Formula	Symmetry	lab value	Functional	Result
AgGaAl6	P-6m2	-	r²SCAN	crystal density 4.34 g/cm³; formation energy ΔE$_{cp}$ relative to the most competing phases 29 meV atom⁻¹; crystal binding energy relative to isolated atoms 3.39 eV atom⁻¹; D(E$_F$) 0.33 per eV per atom
TaVN	P3m1	-	PET-MAD-S 1.6 (machine-learned potential)	formation energy -0.94 eV atom⁻¹
NaCaSbO$_4$	Pmc2$_1$	-	r²SCAN	net magnetization 0.00 μB/atom
CsZnBr$_3$	Pm$\bar{3}$m	-	HSE06	computed minimum direct band gap 1.73 eV
B1 RbF	-	Poisson's ratio = 0.303 (rock salt, single crystal, 300 K, Hill average from single-crystal constants, ultrasonic pulse), longitudinal speed of sound = 3.416 km/s (rock salt, 295 K, Hill average of single-crystal constants, ultrasonic pulse), transverse speed of sound = 1.828 km/s (rock salt, 295 K, Hill average of single-crystal constants, ultrasonic pulse), Debye temperature = 212 K (NaCl structure, 298 K, from elastic constants, from room-temperature elastic constants)	GGA-PBE	ν (Hill average) 0.275; longitudinal wave velocity of the polycrystalline aggregate 3.411 km/s; S-wave velocity of the polycrystalline material 1.902 km/s; θ$_D$ from elastic constants 219.5 K
Ca$_2$LuBiO$_6$	R$\bar{3}$	-	r²SCAN+rVV10	net magnetization 0.00 μB/atom
Ba$_3$CdF$_8$	Pm$\bar{3}$m	-	LDA	formation energy -3.60 eV atom⁻¹
Sc$_3$B$_5$AsP$_7$	Pm	-	PET-OMat-S (machine-learned potential)	compression modulus 57 GPa